When monoclinic Ca₄P₂ClBr (space group P2/m) is calculated with PBEsol, the minimum optical phonon frequency ω_min at the Γ point (imaginary modes negative) is 76.54 cm-1, the mean clamped-ion dielectric constant is 5.803 and the n_∞ (orientational average) is 2.409. We ran HSE06+D3(BJ) on black P (-1.5% strain applied along the [100] axis) and found that its minimum optical phonon frequency ω_min at the Γ point (imaginary modes negative) is 84.41 cm-1.